DFT results

Within r²SCAN, triclinic Pd₁₃In₂ in P-1 is found to have a main component Vzz of the EFG tensor at In of 3.26 ×10²¹ V/m², an In-site field-gradient asymmetry parameter of 0.61, a magnitude of the In quadrupole coupling constant of 60.9 MHz and a highest ν_NQR(In) of 9.83 MHz.
Within r²SCAN, orthorhombic Y₂RhIrGa₂ in Pmc2₁ is found to have a B0 of 122 GPa.
Within r2SCAN+U, cubic Cs₃Eu₄Cl₁₂ in Im-3 is found to have an average spin moment ms per Eu site including the moments it induces of 6.72 Bohr magnetons.
Within r2SCAN+rVV10, orthorhombic LuScS₂Br₂ in Pmm2 is found to have an effective hole mass for density of states calculations of 1.2 m₀, a valence band effective density of states Nv at 300 K of 3.3e+19 cm^-3 and an energy separation between the two highest valence bands of 0.00 eV.